[PET-OMAD-S (machine-learned potential)] sodium telluride (Na₂Te) [Fm-3m, No. 225]: cell volume (12 atoms) = 381.6 Å³
[DFT-PBEsol] rutile-type zinc fluoride (remark: doubtful): cell volume = 69.96 Å³, number of atoms in the cell = 6
[DFT-r2SCAN] La₂SiO₄ [P-1, No. 2]: cell volume = 916.2 Å³, number of formula units Z = 8
[PET-OMat-S (machine-learned potential)] AlRuTaTi [Pmmm, No. 47]: cell volume = 62.40 Å³, number of atoms in the cell = 4, volume per atom = 15.60 Å³
[DFT-r2SCAN] WSi3C4 [Fmm2] (remark: doubtful: the cells may be in different spin or electronic states, so their differences needn't come from the stated change): cell volume = 359.0 Å³, number of atoms in the cell = 32
[DFT-r2SCAN] TiTa [P4/mmm]: cell volume = 34.88 Å³, number of formula units Z = 1
[PET-OMAD-S (machine-learned potential)] TaNbC₂ [P4/mmm, No. 123]: cell volume (4 atoms) = 43.93 Å³
[DFT-PBE] BaPbAl4Te8 [P422]: cell volume (14 atoms) = 485.4 Å³
[DFT-r2SCAN] PtMgGe [F-43m, No. 216]: cell volume (12 atoms) = 220.3 Å³
[SCAN+rVV10] Be3HgTe4 [P-43m]: cell volume (Z = 1) = 199.5 Å³
[PET-OMAD-S (machine-learned potential)] GaZnAgS₃ [P1, No. 1]: cell volume (Z = 1) = 122.4 Å³
[MEAM (force field)] MnCoNi3 [Cm]: cell volume = 112.6 Å³, number of formula units Z = 2, volume per atom = 11.26 Å³
[PET-OMat-S (machine-learned potential)] TlAlAg₂S₄ [I-4, No. 82]: cell volume = 383.3 Å³, number of atoms in the cell = 16
[DFT-PBE] MnCaS₃ [P6₃mc, No. 186]: cell volume (10 atoms) = 204.6 Å³, volume per atom = 20.46 Å³
[GFN1-xTB (tight binding)] ST12 germanium: cell volume = 268.6 Å³, number of atoms in the cell = 12
[mBEEF] platinum trifluoride (PtF₃) [P321, No. 150]: cell volume (Z = 3) = 193.1 Å³
[DFT-r2SCAN] MnCu₂S₃ [Fdd2, No. 43]: cell volume = 1748 Å³, number of formula units Z = 16
[DFT-HSE06] GaInAg₂Te₄ [I-4, No. 82]: cell volume = 520.5 Å³, number of atoms in the cell = 16
[DFT-PBEsol] Pd4SiGe3 [Pm]: cell volume = 124.1 Å³, number of formula units Z = 1
[DFT-PBEsol] Ga₂InBAs₄ [Cm, No. 8]: cell volume (Z = 2) = 345.5 Å³
[DFT-r2SCAN] Al₂Cu₂SeSTe₂ [C2, No. 5]: cell volume = 376.1 Å³, number of formula units Z = 2
[r2SCAN+rVV10] defect chalcopyrite CdIn2Se4 [I-4]: cell volume (14 atoms) = 399.8 Å³
[optPBE-vdW] LiNi₂Zr₂ [P4/mbm, No. 127]: cell volume (10 atoms) = 169.6 Å³
[vdW-DF2] α-Mg3Bi2 [P-3m1]: cell volume (Z = 1) = 154.4 Å³
[SevenNet-0 (machine-learned potential)] tetragonal AgCsCl₂: cell volume (8 atoms) = 266.1 Å³, volume per atom = 33.26 Å³
[DFT-PBEsol] In2MnHgF6 [Fm-3m]: cell volume = 734.4 Å³, number of formula units Z = 4
[PBE+U] Ga₂Fe₁₅Eu₂C₃ [R-3m, No. 166]: cell volume (hexagonal axes) = 837.5 Å³, number of atoms in the cell = 66, volume per atom = 12.69 Å³
[DFT (LDA)] Ag₂SiTe₃ [Cmc2₁, No. 36]: cell volume = 685.5 Å³, number of atoms in the cell = 24, volume per atom = 28.56 Å³
[MACE-MPA-0 (machine-learned potential)] potassium hexafluoroarsenate (KAsF₆) [R-3m, No. 166]: cell volume (hexagonal axes, Z = 3) = 385.4 Å³
[DFT-PBE] Ge₂N₂O [Cmc2₁, No. 36]: cell volume = 285.2 Å³, number of atoms in the cell = 20
[MACE-MPA-0 (machine-learned potential)] Ba4MgZr5O15 [Cmmm]: cell volume (Z = 2) = 756.6 Å³
[DFT-PBEsol] americium(III) chloride (AmCl₃) [P6₃/m, No. 176]: cell volume = 191.9 Å³, number of atoms in the cell = 8, volume per atom = 23.99 Å³